First-principles data

| Formula | Space group | Case | Method | Remark | Result |
|---|---|---|---|---|---|
| Ca₂ScOsO₆(010) | P2₁/c, monoclinic | film thickness 11.2 Å | r2SCAN+D3(BJ)-ATM | not the ground state | net spin moment 0.30 Bohr magnetons per atom |
| ScInAl₂N₄ | C2/m, monoclinic | - | PET-OMat-S (machine-learned potential) | - | cell volume per atom 10.3 Å³/atom |
| Ge₃STe₂ | Cm, monoclinic | - | hybrid DFT (HSE06) | - | average electron effective mass 0.19 m_0 |
| Rb₅Tl₉ | P6̄2m, hexagonal | - | DFT (r2SCAN) | - | smallest thallium–thallium separation d_min 3.11 Å; Rb–Tl nearest-neighbor distance 3.77 Å |
| ilmenite-type zinc metasilicate | - | p-type conduction | r2SCAN+SOC | - | peak thermoelectric power factor per relaxation time at room temperature 41 ×10¹⁰ W/(m K² s); peak thermoelectric power factor per relaxation time at 600 K 57 ×10¹⁰ W/(m K² s); peak thermoelectric power factor per relaxation time at 900 K 62 ×10¹⁰ W/(m K² s) |
| SrCaCuGe₃ | Fmmm, orthorhombic | - | DFT (r2SCAN) | - | mean atoms-in-molecules (AIM) basin volume for Sr 19.2 Å^3; mean atoms-in-molecules (AIM) basin volume for Ca 15.0 Å^3; mean atoms-in-molecules (AIM) basin volume for Cu 20.1 Å^3; mean atoms-in-molecules (AIM) basin volume for Ge 27.3 Å^3 |
| CuInTeS | Cc, monoclinic | - | DFT (LDA) | - | cell volume per atom 23.9 Å³/atom |
| YRh₂B | P6₂22, hexagonal | - | DFT (r2SCAN) | - | interband ε_2 averaged over 800–2500 nm 36 |
| HgRuCl6 | C2/m | - | r2SCAN+rVV10 | - | magnitude of m_s(Ru) with SOC 1.25 Bohr magnetons |
| CaMgCu | Cmcm, orthorhombic | - | DFT (r2SCAN) | - | incompressibility 43 GPa |
| YBi(PO4)2 | I-4m2 | - | DFT (r2SCAN) | - | slope of E_g(T) at room temperature from lattice expansion alone -0.08 meV/K; thermal-expansion term of the zero-point band-gap renormalisation -28 meV; ΔE_g(300 K) from thermal expansion (incl. zero-point) -42 meV |
| Fe₅GaAl₂ | I4/mmm, tetragonal | - | DFT (r2SCAN) | - | ρ 6.67 g/cm3 |